Simulation summary

Formula; Symmetry; System; Method; Result
TiTaMoCo; F-43m; -; r2SCAN meta-GGA; "Néel temperature 237 K; T_MFA 306 K; Curie-Weiss temperature θ_CW 49 K"
Au4In; #14; -; r2SCAN meta-GGA; formation energy per atom -0.06 eV atom⁻¹
Cd4OS3; #31; -; r2SCAN meta-GGA; "elastic tensor component C11 92.7 GPa; elastic tensor component C12 60.9 GPa; elastic tensor component C13 54.6 GPa; elastic tensor component C22 93.4 GPa; elastic tensor component C23 54.8 GPa; elastic tensor component C33 101 GPa"
AuSb2Se; #47; -; r2SCAN meta-GGA; "wavelength at the reflectance minimum 630 nm; reflectance at the local minimum of the reflection spectrum 69 %"
RhBO3; #190; -; r2SCAN meta-GGA; "density 5.62 g/cm3; formation energy ΔE_cp relative to the most competing phases 75 meV per atom; E_coh 5.71 eV atom⁻¹"
LuCuS2; #156; holes; r2SCAN with spin–orbit coupling; (S²σ/τ)_max at T = 300 K subject to abs(S) ≥ 100 μV/K 9.0 ×10¹⁰ W/(m K² s)
AgPdCrO4; #74; temp. 600 K; r2SCAN+U; "a-axis lattice thermal conductivity of a single 100 nm grain 2.9 W/m·K; intragrain lattice thermal conductivity along b for a grain size of 100 nm 3.2 W/m·K; c-axis κ_ph within one 100 nm crystallite 2.4 W/m·K"
FrRbH2Cl4; #97; -; r2SCAN+rVV10; volume per atom 28.4 Å^3/atom